triclinic NaIn2TiI6 (space group P1) was studied in r²SCAN+U+rVV10, where its volume of the conventional unit cell equals 381.1 Å³, its number of atoms in the cell equals 10 and its volume per atom equals 38.11 Å³.
monoclinic Y4BiPSe2 (space group P2/m) was studied in r²SCAN+rVV10, where its volume of the conventional unit cell equals 202.6 Å³, its number of atoms in the cell equals 8 and its volume per atom equals 25.32 Å³.
monoclinic Pb2Sn4S3Se3 (space group P2/m) was studied in PBEsol, where its volume of the conventional unit cell equals 308.6 Å³ and its number of formula units Z equals 1.
Within r2SCAN, tetragonal Pd2CuAl (space group I4/mmm) is found to have a volume of the conventional unit cell of 108.6 Å³ and a number of atoms in the cell of 8.
Nb6MoCu5 (space group Immm) was studied in MACE-MPA-0 (machine-learned potential) (remark: doubtful: it relaxed to a cell whose proportions differ from the given one's by over 8%), where its volume of the conventional unit cell (Z = 2) equals 373.0 Å³ and its volume per atom equals 15.54 Å³.
Within MACE-MPA-0 (machine-learned potential), cubic Rb2KAlF6 (space group Fm-3m) is found to have a volume of the conventional unit cell of 686.6 Å³ and a number of atoms in the cell of 40.
Within r2SCAN, orthorhombic CdInAlO4 (space group Imma) is found to have a volume of the conventional unit cell of 338.2 Å³, a number of atoms in the cell of 28 and a volume per atom of 12.08 Å³.
hexagonal SrLi6Zn4 (space group P-6m2) was studied in HISS, where its volume of the conventional unit cell (11 atoms) equals 222.6 Å³.
Within r²SCAN+rVV10, Sn2GeMgSe4 (space group Pm) is found to have a volume of the conventional unit cell of 199.7 Å³, a number of atoms in the cell of 8 and a volume per atom of 24.96 Å³.
monoclinic ZrV2Se4 (space group Cm) was studied in r²SCAN+rVV10, where its volume of the conventional unit cell (14 atoms) equals 290.8 Å³.
Within PBEsol, hexagonal close-packed K is found to have a volume of the conventional unit cell (2 atoms) of 141.7 Å³.
L12 ScAl3 (space group Pm-3m) was studied in PBEsol, where its volume of the conventional unit cell (Z = 1) equals 67.33 Å³.
Within AM05, orthorhombic Ta3N5 is found to have a volume of the conventional unit cell (Z = 4) of 405.1 Å³.
orthorhombic Li4CuAsBrCl (space group Imm2) was studied in r2SCAN, where its volume of the conventional unit cell (16 atoms) equals 354.0 Å³.
tetragonal ordered Mg0.2Hg0.4Zn0.4Se (space group I-4m2) was studied in MACE-MPA-0 (machine-learned potential), where its volume of the conventional unit cell equals 543.4 Å³ and its number of atoms in the cell equals 20.
Within PBEsol, cubic La3YN4 (space group Pm-3m) is found to have a volume of the conventional unit cell of 137.4 Å³, a number of atoms in the cell of 8 and a volume per atom of 17.18 Å³.
YAgSSe (space group Cmm2) was studied in r²SCAN+D3(BJ)-ATM, where its volume of the conventional unit cell equals 365.9 Å³ and its number of formula units Z equals 4.
hexagonal CaGaSi (space group P-6m2) was studied in PBEsol, where its volume of the conventional unit cell (3 atoms) equals 62.46 Å³.
tetragonal SrPb2Bi (space group P4/mmm) was studied in LDA, where its volume of the conventional unit cell (Z = 1) equals 117.8 Å³ and its volume per atom equals 29.45 Å³.
Within r²SCAN+SOC, Ti2N (space group P-3m1) is found to have a volume of the conventional unit cell (3 atoms) of 37.03 Å³ and a volume per atom of 12.34 Å³.
Within PET-OMat-S (machine-learned potential), tetragonal SiTa (space group I-4m2) is found to have a volume of the conventional unit cell of 67.31 Å³ and a number of formula units Z of 2.
YAH (YAlO3) was studied in r2SCAN, where its volume of the conventional unit cell (Z = 2) equals 117.6 Å³.
monoclinic KLiMgO2 (space group C2/m) was studied in r²SCAN+D4, where its volume of the conventional unit cell (20 atoms) equals 256.5 Å³.
TiMoC (space group R3m) was studied in RPBE, where its volume of the conventional unit cell (hexagonal axes) equals 117.1 Å³ and its number of formula units Z equals 3.
SrRh4As3 (space group P4/mmm) was studied in r2SCAN, where its volume of the conventional unit cell equals 145.1 Å³ and its number of formula units Z equals 1.
Within r2SCAN, monoclinic Y3Zr3SbAs5 (space group Cm) is found to have a volume of the conventional unit cell (Z = 2) of 552.7 Å³.
Within optPBE-vdW, orthorhombic LaYGe2 (space group Amm2) is found to have a volume of the conventional unit cell of 202.9 Å³, a number of atoms in the cell of 8 and a volume per atom of 25.36 Å³.
Within PBE, cubic Ta (space group Im-3m) is found to have a volume of the conventional unit cell of 36.56 Å³, a number of atoms in the cell of 2 and a volume per atom of 18.28 Å³.
Within r²SCAN+D3(BJ), ScPt2Zn3 (space group P6/mmm) is found to have a volume of the conventional unit cell (Z = 1) of 95.05 Å³.
Within GFN1-xTB (tight binding), Ga6P3As2Sb (space group P3m1) is found to have a volume of the conventional unit cell (Z = 1) of 287.9 Å³.
Within r²SCAN0, double perovskite Sr2InNbO6 (space group P21/c) is found to have a volume of the conventional unit cell of 263.6 Å³, a number of atoms in the cell of 20 and a volume per atom of 13.18 Å³.
Within SevenNet-l3i5 (machine-learned potential), VZrCN (space group R3m) is found to have a volume of the conventional unit cell (hexagonal axes) of 128.0 Å³ and a number of formula units Z of 3.